formula & space group & case & functional & remark & result \\
\hline
Cu$_2$MgSiS$_4$ & Pmn2$_1$ & Va$_{\mathrm{Mg}}$ center, at the allowed chemical potentials that minimize its formation energy & r2SCAN with HSE06 band edges & further charges may be stable & formation energy with Fermi level at valence band top (charge +2) 3.38 eV; formation energy with Fermi level at valence band top (charge 0) 2.75 eV; formation energy with Fermi level at valence band top (charge -1) 2.90 eV; formation energy with Fermi level at valence band top (charge -2) 3.41 eV \\
TiAl$_3$ (titanium trialuminide) & I4/mmm & at 300 kelvin & DFT-r2SCAN & metallic, and in good metals electrons carry most of the heat; the lattice part leaves out scattering by electrons, so may be too high & electronic thermal conductivity by Wiedemann Franz at 300 K 53 W/(m K); lattice thermal conductivity 27 W/(m K); isotopically pure lattice thermal conductivity 29 W/(m K); lattice thermal conductivity in 100 nm grains 19 W/(m K); lattice thermal diffusivity 12 mm²/s; isochoric heat capacity 2.31 MJ/(m³ K); heat capacity weighted anharmonic linewidth percent of frequency 0.40 \\
Ba2Au2HgH6 & C2/m & - & DFT-r2SCAN & - & electron density of states mass 1.1 m_e; effective density of conduction states at 300 K 2.8e+19 per cm³; distance to the next conduction band 1.00 eV; hole mass 0.68 m_e; hole density of states mass 2.1 m_e; effective density of valence states at 300 K 7.7e+19 per cm³ \\
Au$_3$InSn & Pmmn & - & DFT-r2SCAN & - & electrons per atom (filled shells, Au 5d) 9.7; band centre from the Fermi level (filled shells, Au 5d) -4.83 eV; electrons per atom (filled shells, In 5s) 1.3; band centre from the Fermi level (filled shells, In 5s) -5.70 eV; electrons per atom (filled shells, In 5p) 2.1; band centre from the Fermi level (filled shells, In 5p) -4.05 eV \\
Na$_3$PaU$_2$S$_6$ & C2/m & - & DFT-r2SCAN & - & sizes of spin moments (with spin-orbit coupling, Pa) 1.01 μB; sizes of spin moments (with spin-orbit coupling, U) 2.38 μB \\
Bi$_2$GeS$_4$ & Pnma & - & r2SCAN+rVV10 & - & computed least direct gap 1.14 eV; computed band gap with spin-orbit coupling 0.71 eV \\
Sc$_5$MgGa$_3$ & P6$_3$/mcm & - & DFT-r2SCAN & - & quadrupole coupling size (Ga) 15.6 MHz; highest NQR line (Ga) 7.89 MHz \\
CaLaRu2Si4 & Pm & - & DFT-r2SCAN & - & elastic constant (C11) 225 GPa; elastic constant (C12) 89.6 GPa; elastic constant (C13) 68.5 GPa; elastic constant (C22) 174 GPa; elastic constant (C23) 80.5 GPa; elastic constant (C33) 210 GPa \\
YScNi$_2$ & Amm2 & - & DFT-r2SCAN & - & plasma frequency 4.05 eV; rms Fermi velocity 3.95 ×10⁵ m/s; resistivity times mean free path 12.4 ×10⁻¹⁶ Ω m²; lowest plasma frequency 2.92 eV; highest plasma frequency 4.80 eV; resistivity times mean free path along best axis 9.36 ×10⁻¹⁶ Ω m² \\
Cs$_2$NiU$_3$O$_{12}$ & R$\bar{3}$m & - & r2SCAN+U & - & net moment 0.00 μB/atom \\
Ba$_6$Ge$_5$N$_2$ & Pmmn & - & DFT-r2SCAN & - & bulk modulus 40 GPa \\
SrCuZnGa$_2$ & I$\bar{4}$m2 & - & DFT-PBEsol & - & density of states within about 0.2 eV of the Fermi level 0.448 states/eV per atom; Drude plasma energy (mean over directions) 5.861 eV; Drude plasma energy (in the basal plane) 5.655 eV; Drude plasma energy (along c) 6.254 eV; resistivity times mean free path, ρλ (mean over directions) 11.22 10⁻¹⁶ Ω m²; resistivity times mean free path, ρλ (in the basal plane) 11.06 10⁻¹⁶ Ω m² \\
CuHgSeCl & Pbam & - & DFT-r2SCAN & - & electrons per atom (filled shells, Cu 3d) 9.8; band centre from the valence band top (filled shells, Cu 3d) -1.68 eV; electrons per atom (filled shells, Hg 5d) 9.9; band centre from the valence band top (filled shells, Hg 5d) -7.17 eV; electrons per atom (filled shells, Se 4p) 4.8; band centre from the valence band top (filled shells, Se 4p) -3.89 eV \\
NiAgF$_4$ & Cmmm & - & SCAN+rVV10 & doubtful: the cells may be in different spin or electronic states, so their differences needn't come from the stated change & computed band gap 0.00 eV \\
H3SBr & R3m & -3% uniaxial strain along [1-100] & optB88-vdW & - & lowest optical phonon at the zone centre (negative if imaginary) 124.3 cm⁻¹ \\
SnVO$_2$(0001) slab & R$\bar{3}$m & top layer a half layer of Sn, then O & DFT-r2SCAN & - & outer atoms move out from slab middle (Sn) -0.16 Å \\